Simulation summary

AsCs3S4 (Pnma), V_As center, growth conditions giving the lowest defect formation energy by r2SCAN+rVV10 with HSE06 band edges -> formation energy in the -3 charge state with the Fermi level at the valence band maximum 10.34 eV
Na4Np3S8V (R-3m) by r2SCAN meta-GGA -> net magnetization 0.50 μB/atom
Ca5Ge10Lu4 (010) (Cmmm) by r2SCAN meta-GGA -> surface formation energy 0.52 J m⁻²
amorphous Ti56Hf44 oxide by r2SCAN with HSE06's shift (remark: a learned potential made the glass) -> calculated E_g (Tauc) 4.189 eV, optical constant n at 633 nm 2.269
Ge2Sc (Cmcm), temp. 300 K by r2SCAN meta-GGA -> median group velocity v_g of the heat carriers in the most thermally resistive direction 2.5 km s⁻¹, median phonon lifetime (heat-carrying modes, minimum-κ direction) 22 ps
GaGdGe2O7 (P21/c) by r2SCAN meta-GGA -> mean atomic volume 12.1 A^3/atom
OPdSc3 (I4/mcm) by r2SCAN meta-GGA -> real part of the dielectric constant at a wavelength of 633 nm 2.6, absorptive part ε_2 of the complex permittivity for 633 nm light 13
Ca2GaRuO6 (P21/c) by r2SCAN shifted to the HSE06 gap -> calculated onset–gap separation (E_onset − E_gap) 0.37 eV, optical absorption edge at 10 μm⁻¹ (direct transitions only) 2.90 eV, α_direct at λ = 589 nm 0.00 per μm, ideal solar cell efficiency for a 0.5 μm thick absorber with direct absorption only 8.5 %